Calculated properties

Formula; Space group; Theory; Remark; Magnetic moment [μB per formula unit]
Ti3Ru; Fm-3m; HSE; "doubtful; other calculations of this phase find no net moment"; 3.19